Simulation summary

We ran r2SCAN on Mg2VN3 in Cmc21, orthorhombic and found that its cell volume V (24 atoms) is 287.8 Å³.
When Bi3SbS4F4 in Pm is calculated with rVV10, the cell volume is 233.6 Å³ and the number of formula units Z is 1.
When Ag3VO4 in Pmn21, orthorhombic is calculated with r2SCAN, the conventional cell volume (Z = 2) is 235.0 Å³.
When γ-Si3N4 in Fd-3m, cubic is calculated with PET-MAD-S 1.6 (machine-learned potential), the cell volume (56 atoms) is 461.4 Å³.
When Al2STe2 in Imm2, orthorhombic is calculated with PET-OMAD-S (machine-learned potential), the conventional cell volume is 281.5 Å³ and the number of formula units Z is 2.
We ran r2SCAN+D3(BJ) on B1 RbCl and found that its unit cell volume (8 atoms) is 280.9 Å³.
We ran PBEsol on MgTa3C4 in R-3m, rhombohedral and found that its unit cell volume (hexagonal axes) is 267.6 Å³, its number of formula units Z is 3 and its volume per atom is 11.15 Å³.
When SnGeS2 in P4/mmm, tetragonal is calculated with LDA, the conventional cell volume (4 atoms) is 83.62 Å³.
We ran r2SCAN on B2 RhIn and found that its cell volume (Z = 1) is 32.90 Å³ and its volume per atom is 16.45 Å³.
When BaZnAl3 in I4mm, tetragonal is calculated with r2SCAN, the unit cell volume (Z = 2) is 227.1 Å³.
We ran PBEsol on Ga2AlAsSb2 in Imm2, orthorhombic and found that its unit-cell volume is 319.0 Å³ and its number of formula units Z is 2.
When Sc2HfZr6N9 in P-31m, trigonal is calculated with r2SCAN, the conventional cell volume is 213.1 Å³ and the number of formula units Z is 1.